r²SCAN+U shifted to the HSE06 gap gives MgFeTiO4 (space group P4122) a computed onset above band gap of 0.04 eV, an onset of direct absorption at 10 per μm of 2.71 eV, a direct absorption at 589 nm of 0.00 per μm and an efficiency of an ideal solar cell 0.5 μm thick by direct absorption of 10.6 %.
r²SCAN+rVV10 shifted to the HSE06 gap predicts that SrSnS2 (space group P21/c) has a computed onset above band gap of 0.20 eV, an onset of direct absorption at 10 per μm of 2.43 eV, a direct absorption at 589 nm of 3.0 per μm and an efficiency of an ideal solar cell 0.5 μm thick by direct absorption of 19.4 %.
r²SCAN shifted to the HSE06 gap predicts that CoAsTe (space group Pbca) has a computed onset above band gap of 0.22 eV, an onset of direct absorption at 10 per μm of 1.54 eV, a direct absorption at 589 nm of 44 per μm and an efficiency of an ideal solar cell 0.5 μm thick by direct absorption of 16.2 %.
r²SCAN+U shifted to the HSE06 gap gives CoPtTeO6 (space group P42nm) a computed onset above band gap of 0.48 eV, an onset of direct absorption at 10 per μm of 2.75 eV, a direct absorption at 589 nm of 0.72 per μm and an efficiency of an ideal solar cell 0.5 μm thick by direct absorption of 15.2 %.
r²SCAN shifted to the HSE06 gap + SOC predicts that RbKPbBr4 (space group I4mm) has a computed onset above band gap of 0.00 eV, an onset of direct absorption at 10 per μm of 3.18 eV, a direct absorption at 589 nm of 5.4 per μm and an efficiency of an ideal solar cell 0.5 μm thick by direct absorption of 25.2 %.
r²SCAN shifted to the HSE06 gap predicts that CdGeN2 (cadmium germanium nitride) (space group I-42d) has a computed onset above band gap of 0.07 eV, an onset of direct absorption at 10 per μm of 3.24 eV, a direct absorption at 589 nm of 1.1 per μm and an efficiency of an ideal solar cell 0.5 μm thick by direct absorption of 19.4 %.
r²SCAN+rVV10 shifted to the HSE06 gap gives GeAt2 (space group P-3m1) a computed onset above band gap of 0.29 eV, an onset of direct absorption at 10 per μm of 2.50 eV, a direct absorption at 589 nm of 1.3 per μm and an efficiency of an ideal solar cell 0.5 μm thick by direct absorption of 20.6 %.
r²SCAN+U shifted to the HSE06 gap predicts that Li4CrSiO6 (space group C2) has a computed onset above band gap of 0.03 eV, a direct absorption at 589 nm of 0.00 per μm and an efficiency of an ideal solar cell 0.5 μm thick by direct absorption of 12.6 %.
r²SCAN shifted to the HSE06 gap predicts that K2NiCr2Se6 (space group C2/m) has a computed onset above band gap of 0.17 eV, an onset of direct absorption at 10 per μm of 1.19 eV, a direct absorption at 589 nm of 28 per μm and an efficiency of an ideal solar cell 0.5 μm thick by direct absorption of 25.4 %.
r²SCAN+U shifted to the HSE06 gap gives Fe4O5 (space group Cmcm) a computed onset above band gap of 0.00 eV, an onset of direct absorption at 10 per μm of 1.73 eV, a direct absorption at 589 nm of 8.4 per μm and an efficiency of an ideal solar cell 0.5 μm thick by direct absorption of 32.3 %.
r²SCAN shifted to the HSE06 gap predicts that Li3NpSe4 (space group P2/c) has a computed onset above band gap of 0.25 eV, an onset of direct absorption at 10 per μm of 1.02 eV, a direct absorption at 589 nm of 23 per μm and an efficiency of an ideal solar cell 0.5 μm thick by direct absorption of 20.7 %.
r²SCAN+rVV10 shifted to the HSE06 gap predicts that C16H28N2O10PtS4 (space group P-1) has a computed onset above band gap of 0.13 eV, an onset of direct absorption at 10 per μm of 2.32 eV, a direct absorption at 589 nm of 0.00 per μm and an efficiency of an ideal solar cell 0.5 μm thick by direct absorption of 15.8 %.
r²SCAN+rVV10 shifted to the HSE06 gap predicts that C14H10N2OS (space group Pc) has a computed onset above band gap of 0.02 eV, an onset of direct absorption at 10 per μm of 2.75 eV, a direct absorption at 589 nm of 0.00 per μm and an efficiency of an ideal solar cell 0.5 μm thick by direct absorption of 9.5 %.
r²SCAN shifted to the HSE06 gap predicts that Ca2AlRuO6 (space group C2/m) has a computed onset above band gap of 0.02 eV, an onset of direct absorption at 10 per μm of 2.59 eV, a direct absorption at 589 nm of 0.00 per μm and an efficiency of an ideal solar cell 0.5 μm thick by direct absorption of 11.6 %.
r²SCAN+rVV10 shifted to the HSE06 gap predicts that Tl2GeIBr3 (space group I4mm) has a computed onset above band gap of 0.01 eV, an onset of direct absorption at 10 per μm of 2.38 eV, a direct absorption at 589 nm of 9.1 per μm and an efficiency of an ideal solar cell 0.5 μm thick by direct absorption of 32.3 %.
r²SCAN shifted to the HSE06 gap gives RbK2OsO4 (space group I-4m2) a computed onset above band gap of 1.03 eV, an onset of direct absorption at 10 per μm of 4.59 eV, a direct absorption at 589 nm of 0.080 per μm and an efficiency of an ideal solar cell 0.5 μm thick by direct absorption of 2.5 %.